[r2SCAN] CaC₂ (P2, monoclinic): modulus of elasticity in shear = 19 GPa, Young modulus = 51 GPa
[r2SCAN] Sc₄GaSnN (Cmcm, orthorhombic): color coordinate L* = 72, color coordinate a* = 1, color parameter b* = 2, CIELAB chroma C* = 3
[r²SCAN+rVV10] La₈SnSb₅ (I4̄, tetragonal): modulus of elasticity in shear = 29.0 GPa, Young modulus = 74.6 GPa, Poisson's ratio (μ) = 0.29, volumetric mass density = 6.70 g cm⁻³, K = 58.5 GPa, universal anisotropy = 0.28
[HSE06] Mg₃BiSb₅ (I2₁2₁2₁, orthorhombic): calculated VBM–CBM gap = 1.22 eV
[r2SCAN] Sc₄PdCu₂Zn (R3̄m, rhombohedral): B_0 = 97 GPa
[r²SCAN+rVV10] Er₅Sb₃ (P6₃/mcm, hexagonal) (remark: metallic, and in good metals electrons carry most of the heat): Pugh ratio (K/G) = 1.78, longitudinal wave speed c_L = 3.76 km/s, transverse sound velocity = 2.13 km/s, average speed of sound = 2.37 km/s, Debye temperature (Θ_D) = 238 K, amorphous limit of the lattice thermal conductivity = 0.51 W/m·K
[r²SCAN+rVV10 with HSE06 band edges] Sr₂GaAlSe₅ (Cmc2₁, orthorhombic), magnesium incorporated on the aluminum sublattice (remark: further charges may be stable): (0/-) defect level above the top of the valence band = 0.39 eV, (0/-) defect level below the bottom of the conduction band = 1.88 eV
[r²SCAN+rVV10] BaCuScTe₂Se (Cmcm, orthorhombic), for T = 300 K: wavenumber below which vibrational modes carry 50% of the heat current = 41 cm-1, wavenumber below which vibrational modes carry 90% of the heat current = 111 cm-1
[PBEsol+DMFT] VW3CN3 (P3m1): largest paramagnetic-state d-shell local moment at long times = 0.123 μ_B, largest instantaneous d-shell magnetic moment = 1.723 μ_B, quasiparticle mass enhancement 1/Z = 1.045
[r2SCAN] La₂Au₄InGa₃ (P4̄m2, tetragonal): ΔE_f = -0.74 eV/atom
[r2SCAN] HfZr₂V₂N₅ (R3̄m, rhombohedral) (remark: not the ground state; doubtful): electronic DOS in a window of about ±0.4 eV centered on the Fermi energy = 0.567 states/eV per atom
[r²SCAN+U] CdIn₂NpCl₈ (P2/m, monoclinic): Np spin moment magnitude (with SOC) = 2.75 μ_B
[r2SCAN] YZn₂Al (Cmcm, orthorhombic): ρλ along the worst axis = 17.9 ×10⁻¹⁶ Ω m²
[HSE06] MgHg₂S₃ (010) (Imm2, orthorhombic), outermost layer HgS, subsurface MgS, from the bulk band edges: conduction band minimum below the vacuum level = 5.16 eV
[r²SCAN+rVV10 shifted to the HSE06 gap] C18H30O24Zn3 (C2): n_∞ = 1.70, electronic contribution to the dielectric constant = 2.88, real part of the complex refractive index at 589 nm = 1.74, long-wavelength birefringence = 0.275, birefringence value (Δn) at λ = 589 nm = 0.311, Abbe number = 25
[r2SCAN] NaHg (Pm3̄m, cubic): B_0 = 22 GPa
[r2SCAN] Li₂Fe₃Pd₃Ga₈ (Pm3̄m, cubic): volumetric mass density = 8.03 g cm⁻³, N(E_F) = 0.383 per eV per atom
[RPBE] LaNi₃Rh₂ (Cmmm, orthorhombic): E_ads(H) from RPBE = -0.62 eV
[r2SCAN] hexagonal TaB₂: intrinsic resistivity at 300 K = 12.0 micro-ohm cm [experiment: resistivity 14 μΩ cm]
[PBEsol] K₃Ag₃Sb₂ (R3̄m, rhombohedral): B_0 = 22 GPa
[r²SCAN+rVV10 with independent particles and HSE06's gap, where absorption reaches 1 per μm] Cs₃Nb₃MoTe₈ (P6₃/mmc, hexagonal) (remark: 0.42 eV above the gap): E(α = 1 μm⁻¹) = 1.34 eV
[r2SCAN] CrUS3 (Pnma): reflectivity for light of wavelength 450 nm = 29 %, reflectivity for light of wavelength 550 nm = 24 %, reflectivity for light of wavelength 633 nm = 26 %, reflectivity for light of wavelength 650 nm = 26 %
[a dielectric-dependent hybrid + SOC] BaZrO₃/LaY₀.₇₅Ga₀.₂₅O₃ heterojunction, pseudomorphic on BaZrO₃(001): ΔE_v (BaZrO3 relative to LaY0.75Ga0.25O3) = -0.217 eV, calculated band gap of BaZrO₃ = 5.163 eV, calculated band gap of LaY0.75Ga0.25O3 = 6.258 eV
[r²SCAN+rVV10] BaSe₂F₁₀ (C2/c, monoclinic): modulus of elasticity in shear = 14.1 GPa, Young modulus = 36.6 GPa, Poisson's ratio (μ) = 0.30, volumetric mass density = 4.46 g cm⁻³, K = 29.1 GPa, universal anisotropy = 0.90
[HSE06] InN, [112̄0], [11̄00] shear strain component = +1.5%: calculated E_g^dir = 0.699 eV, strain energy = 0.671 meV per atom, stress in shear = 0.927 GPa [experiment: unstrained InN (P63mc): band gap 0.7 eV (300 K, direct)]
[HSE06 + SOC] Ca₂ZnSb₂ (Cmc2₁, orthorhombic), p-type conduction: Seebeck coefficient S at T = 600 K and doping concentration 1e+18 cm⁻³ = 421 μV/K, Seebeck coefficient S at T = 600 K and doping concentration 1e+19 cm⁻³ = 266 μV/K, Seebeck coefficient S at T = 600 K and doping concentration 1e+20 cm⁻³ = 120 μV/K
[r2SCAN] Au₂InSb (Amm2, orthorhombic): real relative permittivity (n² − k²) at 633 nm = -26, Im(ε) at 633 nm = 20
[r²SCAN+rVV10] Sr₂Bi₄Ti₅O₁₈ (P1, triclinic): volumetric mass density = 7.06 g cm⁻³, ΔE vs. competing phases = 5 meV per atom, cohesion energy = 5.86 eV/atom
[r2SCAN] Na4AgTeO6 (C2/c): local magnetic moment on Ag = 0.41 μ_B
[mBEEF] Ni₂PdPtSi₂ (P2₁/m, monoclinic), superlattice, 2/2 stacking: calculated VBM–CBM gap = 0.00 eV
[r2SCAN] Fr₃La(PO₄)₂ (P3̄m1, trigonal): hole eff. mass (ab plane) = 9.0 m₀, hole mass parallel to the c-axis = 7.3 m₀
[HSE06] La₂Co₂ZnCd (P3̄m1, trigonal), fixed La₂Pd₂ZnCd cell: electronic DOS in a window of about ±0.4 eV centered on the Fermi energy = 0.665 states/eV per atom, spin polarization P close to the Fermi level = -11.60 %, largest local magnetic moment (spin contribution) = 2.077 μ_B